1. HfNb5C3N3 (P3m1): r2SCAN+SOC cell volume 133.5 Å³, number of atoms in the cell 12